First-principles data

Q: What does r²SCAN+rVV10 with HSE06 band edges give for an In-for-Sn substitution in K3PaSn2S6 (No. 12)?
A: The zero phonon line (electron capture at charge 0) is 1.05 eV, the relaxation energy (electron capture at charge 0) is 0.47 eV, the mean phonon energy (electron capture at charge 0) is 21 meV, the lower bound on the Huang Rhys factor (electron capture at charge 0) is 22.2, the classical barrier to nonradiative capture (electron capture at charge 0) is 0.18 eV and the emission peak if radiative (electron capture at charge 0) is 0.58 eV.

Q: What does r²SCAN with HSE06 band edges give for an O vacancy defect in bismuth orthoborate (No. 14) (crystallographic site 4e, x/a = 0.26, y/b = 0.02, z/c = 0.36) (remark: further charges may be stable)?
A: The zero phonon line (hole capture at charge 0) is 2.64 eV, the relaxation energy (hole capture at charge 0) is 1.12 eV, the mean phonon energy (hole capture at charge 0) is 42 meV, the lower bound on the Huang Rhys factor (hole capture at charge 0) is 26.8, the classical barrier to nonradiative capture (hole capture at charge 0) is 0.51 eV and the emission peak if radiative (hole capture at charge 0) is 1.52 eV.

Task: estimate the r²SCAN with HSE06 band edges result for Tl on K's site in KTlO2 (R-3m) (remark: further charges may be stable).
Answer: zero phonon line (hole capture at charge 0) 1.39 eV, relaxation energy (hole capture at charge 0) 0.56 eV, mean phonon energy (hole capture at charge 0) 35 meV, lower bound on the Huang Rhys factor (hole capture at charge 0) 16.1, classical barrier to nonradiative capture (hole capture at charge 0) 0.31 eV and emission peak if radiative (hole capture at charge 0) 0.83 eV

Task: estimate the r²SCAN with HSE06 band edges result for a Ba-for-Rb substitution in RbBiCr4O14 (No. 14) (remark: further charges may be stable).
Answer: zero phonon line (hole capture at charge 0) 2.51 eV, relaxation energy (hole capture at charge 0) 0.79 eV, mean phonon energy (hole capture at charge 0) 79 meV, classical barrier to nonradiative capture (hole capture at charge 0) 0.94 eV, emission peak if radiative (hole capture at charge 0) 1.72 eV and emission width at 300 K (hole capture at charge 0) 0.62 eV

Q: What does r²SCAN with HSE06 band edges give for Mg on Tm's site in Tm3B5O12 (Pmna) (site 8i at 0.14 -0.0 0.31) (remark: further charges may be stable)?
A: The zero phonon line (electron capture at charge 0) is 5.74 eV, the relaxation energy (electron capture at charge 0) is 1.37 eV, the mean phonon energy (electron capture at charge 0) is 92 meV, the lower bound on the Huang Rhys factor (electron capture at charge 0) is 14.8, the classical barrier to nonradiative capture (electron capture at charge 0) is 3.50 eV and the emission peak if radiative (electron capture at charge 0) is 4.37 eV.

Q: What does r²SCAN+rVV10 with HSE06 band edges give for a F-for-Te substitution in chalcopyrite lithium aluminum telluride?
A: The zero phonon line (hole capture at charge 0) is 1.63 eV, the relaxation energy (hole capture at charge 0) is 1.03 eV, the emission peak if radiative (hole capture at charge 0) is 0.59 eV and the emission width at 300 K (hole capture at charge 0) is 0.56 eV.

Task: estimate the r²SCAN with HSE06 band edges result for a P vacancy defect in Sr2P2S6 (No. 14) (remark: further charges may be stable).
Answer: zero phonon line (electron capture at charge 0) 2.25 eV, relaxation energy (electron capture at charge 0) 1.33 eV, mean phonon energy (electron capture at charge 0) 22 meV, classical barrier to nonradiative capture (electron capture at charge 0) 0.16 eV, emission peak if radiative (electron capture at charge 0) 0.93 eV and emission width at 300 K (electron capture at charge 0) 0.64 eV

Task: estimate the r²SCAN with HSE06 band edges result for a Ni-for-Ge substitution in K2NiF4-type calcium orthogermanate (remark: further charges may be stable).
Answer: zero phonon line (hole capture at charge -2) 2.63 eV, relaxation energy (hole capture at charge -2) 1.10 eV, mean phonon energy (hole capture at charge -2) 73 meV, lower bound on the Huang Rhys factor (hole capture at charge -2) 15.2, classical barrier to nonradiative capture (hole capture at charge -2) 0.52 eV and emission peak if radiative (hole capture at charge -2) 1.52 eV

Q: What does r²SCAN with HSE06 band edges give for interstitial Fe in ceria (CeO2) (Fm-3m) (remark: further charges may be stable)?
A: The zero phonon line (hole capture at charge +1) is 1.92 eV, the relaxation energy (hole capture at charge +1) is 0.45 eV, the mean phonon energy (hole capture at charge +1) is 53 meV, the lower bound on the Huang Rhys factor (hole capture at charge +1) is 8.4 and the emission peak if radiative (hole capture at charge +1) is 1.47 eV.

Q: What does r²SCAN with HSE06 band edges give for interstitial Sc in orthorhombic LaScO3 (Pnma)?
A: The zero phonon line (hole capture at charge +2) is 4.27 eV.

Q: What does r²SCAN with HSE06 band edges give for Se on Ge's site in diamond-cubic Ge (Fd-3m) (remark: further charges may be stable)?
A: The zero phonon line (hole capture at charge 0) is 0.50 eV, the relaxation energy (hole capture at charge 0) is 0.10 eV, the mean phonon energy (hole capture at charge 0) is 22 meV, the lower bound on the Huang Rhys factor (hole capture at charge 0) is 4.7, the classical barrier to nonradiative capture (hole capture at charge 0) is 0.37 eV and the emission peak if radiative (hole capture at charge 0) is 0.39 eV.

Task: estimate the r²SCAN+rVV10 with HSE06 band edges result for interstitial Cu in AcCl3 (P63/m) (remark: further charges may be stable).
Answer: zero phonon line (electron capture at charge +2) 5.15 eV

Task: estimate the r²SCAN+rVV10 with HSE06 band edges result for a S-on-Sb antisite defect in antimony trisulfide (No. 12) (4i position, fractional coordinates 0.01, 0, 0.29) (remark: further charges may be stable).
Answer: zero phonon line (electron capture at charge +1) 1.05 eV and classical barrier to nonradiative capture (electron capture at charge +1) 0.00 eV

Q: What does r²SCAN with HSE06 band edges give for Zr on Y's site in YAgMgF6 (P42nm)?
A: The zero phonon line (hole capture at charge 0) is 3.92 eV, the relaxation energy (hole capture at charge 0) is 1.61 eV, the mean phonon energy (hole capture at charge 0) is 44 meV, the lower bound on the Huang Rhys factor (hole capture at charge 0) is 36.6, the classical barrier to nonradiative capture (hole capture at charge 0) is 0.84 eV and the emission peak if radiative (hole capture at charge 0) is 2.32 eV.

Task: estimate the r²SCAN with HSE06 band edges result for a Co-for-Ga substitution in monoclinic gallium oxide (4i position, fractional coordinates 0.34, 0, 0.19).
Answer: zero phonon line (electron capture at charge +1) 2.77 eV, relaxation energy (electron capture at charge +1) 0.64 eV, mean phonon energy (electron capture at charge +1) 78 meV, lower bound on the Huang Rhys factor (electron capture at charge +1) 8.2, classical barrier to nonradiative capture (electron capture at charge +1) 1.75 eV and emission peak if radiative (electron capture at charge +1) 2.12 eV

Q: What does r²SCAN+rVV10 with HSE06 band edges give for Zn vacancy in HgZnSe2 (I-42d)?
A: The zero phonon line (electron capture at charge +2) is 0.62 eV, the relaxation energy (electron capture at charge +2) is 0.90 eV, the mean phonon energy (electron capture at charge +2) is 13 meV, the lower bound on the Huang Rhys factor (electron capture at charge +2) is 69.0 and the classical barrier to nonradiative capture (electron capture at charge +2) is 0.02 eV.